First-principles data

Formula & Method & Remark & Result \\
\hline
film of CuInSe$_{2}$ (110) on InP (110) & r2SCAN+rVV10 with dielectric-dependent hybrid r2SCAN band edges & this method missed its lab check & E$_{c}$(CuInSe$_{2}$) - E$_{c}$(InP) -0.47 eV \\
film of OsSi (100) on HgCdTe$_{2}$ (001) [zincblende (100)] & r2SCAN+rVV10 with HSE06 band edges & - & E$_{c}$(OsSi) - E$_{c}$(HgCdTe$_{2}$) 0.707 eV \\